[r2SCAN] YTiGe3 (space group P63/mmc): electric field gradient V_zz at Ge = -2.48 ×10²¹ V/m², η_Q(Ge) = 0.81, magnitude of e²qQ/h at the Ge site = 11.7 MHz, highest pure quadrupole resonance frequency of germanium = 1.85 MHz
[HSE06] NASICON-type CuTi₂(PO₄)₃, O 1s core electrons: binding energy with respect to the top of the valence band = 529.63 eV
[HSE06] NaGeSbO₅ (space group C2/c): computed min. direct gap = 4.14 eV
[r2SCAN] Sc₇C₂Cl₁₀ (space group C2/m): volume = 20.4 Å3/atom
[MACE-MPA-0 (machine-learned potential)] Ti2Nb5 (space group R-3m): formation energy from the elements = 0.01 eV/atom
[r²SCAN+rVV10] Ta₀.₉Pb₀.₁O₂.₃₅ glass (remark: a learned potential made the glass): mass density (ρ) = 7.523 g/cm^3, Young modulus = 77.157 GPa, average number of nearest neighbors per cation = 5.614, mean bond distance = 2.021 angstrom, formation energy per atom (E_form) = -2.918 eV/atom
[r²SCAN+rVV10] Zn (space group Fm-3m), (100) surface: surface formation energy = 1.08 J/m^2; vs experiment: Zn (phase not stated): mean surface energy = 0.868 J/m² (at melting point, in argon, zero creep)
[r²SCAN+U] BaV₁₃O₁₈ (space group P1): barium 5p occupation number per atom = 5.9, barium 5p band centre (filled states only, valence band top at zero) = -13.32 eV, vanadium 3d occupation number per atom = 3.3, vanadium 3d band centre (filled states only, valence band top at zero) = -2.44 eV, oxygen 2p occupation number per atom = 5.1, oxygen 2p band centre (filled states only, valence band top at zero) = -5.23 eV
[r2SCAN] BAs, Cl migration by the interstitial mechanism, zinc-blende, charge -1 (remark: this method missed its lab check): migration energy barrier for 3D percolation = 1.59 eV
[r²SCAN+rVV10] Bi₃Te (space group Pmmn): DOS at the Fermi level = 0.67 per eV per atom
[r2SCAN] Li₂GaAlSi₂O₈·2H₂O (space group P2₁): average net Bader charge per Li atom = 0.90 e, average net Bader charge per Ga atom = 2.01 e, average net Bader charge per Al atom = 2.58 e, average net Bader charge per H atom = 0.62 e, average net Bader charge per Si atom = 3.33 e, average net Bader charge per O atom = -1.55 e
[r²SCAN+U] CsMn4O8 (space group C2/m): single-crystal elastic constant C44 = 4.7 GPa, single-crystal elastic constant C55 = 5.1 GPa, single-crystal elastic constant C66 = 69.7 GPa, single-crystal elastic constant C15 = 1.8 GPa, single-crystal elastic constant C25 = -1.0 GPa, single-crystal elastic constant C35 = 1.7 GPa